Simulation summary

cubic Rb2PtCl6 (100) covered by M'-GdTaO4 (11-1) was studied in r2SCAN+rVV10, where its interfacial work of separation equals 0.28 J/m^2, its shortest interfacial contact distance equals 2.83 Å and its interface dipole (ID) equals 0.94 eV. Within PBEsol, tetragonal Cd2CuGaSe4 in No. 82 ((110) biaxial strain, ε = -2.4%) is found to have a lowest zone-centre optic mode frequency (negative when imaginary) of 41.93 1/cm.